Computed values

PBEsol predicts that β-cristobalite SiO2 in I-42d has a unit cell volume (Z = 4) of 184.0 Å³.
r²SCAN+rVV10 predicts that LiCd2InTe4 (lithium cadmium indium telluride) in No. 121 has a unit cell volume of 537.3 Å³ and a number of atoms in the cell of 16.
r²SCAN+D3(BJ) gives tetrachloromethane in No. 43 a unit cell volume (40 atoms) of 1043 Å³ and a volume per atom of 26.09 Å³.
HSEsol gives NiIr7N16 (nickel iridium nitride) in No. 1 a unit cell volume (24 atoms) of 209.8 Å³.
r2SCAN predicts that the Ti-Mo-Al compound TiMoAl6 in No. 65 has a unit cell volume (16 atoms) of 241.9 Å³ and a volume per atom of 15.12 Å³.
HSE12 gives Cu2Ag4Au2Al in Cm a unit cell volume (Z = 2) of 290.1 Å³.
r²SCANh+SOC predicts that Pb3MgSe2Te2 in No. 160 has a unit cell volume (hexagonal axes, 24 atoms) of 723.9 Å³.
PBE predicts that α-Ti in P63/mmc has a unit cell volume of 34.80 Å³ and a number of atoms in the cell of 2.
PBEsol gives In3B2N5 in C2/m a unit cell volume (20 atoms) of 235.9 Å³.
r2SCAN gives RbKAgRhH6 in No. 156 a unit cell volume of 157.1 Å³ and a number of formula units Z of 1.
PET-OMat-S (machine-learned potential) predicts that Ga4PNSb2 in No. 38 has a unit cell volume (16 atoms) of 358.9 Å³ and a volume per atom of 22.43 Å³.
r2SCAN predicts that Na5Zr2F13 in C2/m has a unit cell volume of 528.4 Å³ and a number of atoms in the cell of 40.
PBE gives the Ce-Mg-Zn-In compound CeMg2ZnIn3 in No. 42 a unit cell volume of 667.8 Å³, a number of atoms in the cell of 28 and a volume per atom of 23.85 Å³.
r2SCAN predicts that lead diselenide in No. 140 has a unit cell volume of 327.4 Å³ and a number of formula units Z of 4.
r²SCAN-L gives In2AlAs3 (indium aluminum arsenide) in No. 139 a unit cell volume (12 atoms) of 260.4 Å³.
PBEsol predicts that BaMgHfTiO6 in No. 216 has a unit cell volume (40 atoms) of 511.2 Å³ and a volume per atom of 12.78 Å³.
MACE-MPA-0 (machine-learned potential) gives Bi2Si2O7 in No. 12 a unit cell volume of 314.4 Å³, a number of atoms in the cell of 22 and a volume per atom of 14.29 Å³.
PBE+U gives Er3Ni2O7 (erbium nickel oxide) in No. 63 a unit cell volume (Z = 4) of 555.8 Å³.
r2SCAN predicts that Mg4Au3In in R-3m has a unit cell volume (hexagonal axes, Z = 3) of 443.2 Å³ and a volume per atom of 18.47 Å³.
r²SCAN+D3(BJ)-ATM gives Sr2HfSnO6 (strontium hafnium tin oxide) in No. 12 a unit cell volume (Z = 2) of 267.7 Å³.
rev-vdW-DF2 gives TaTe5 (tantalum telluride) in No. 63 a unit cell volume (24 atoms) of 738.0 Å³.
MACE-MPA-0 (machine-learned potential) gives Pd5SnGe (palladium tin germanide) in No. 123 a unit cell volume of 116.3 Å³ and a number of formula units Z of 1.
r²SCAN+U predicts that Li2Ni3RuO8 (lithium nickel ruthenium oxide) in No. 12 has a unit cell volume of 277.5 Å³, a number of formula units Z of 2 and a volume per atom of 9.910 Å³.
LAK predicts that Ba2MgP2 (barium magnesium phosphide) in No. 36 has a unit cell volume of 623.6 Å³ and a number of formula units Z of 4.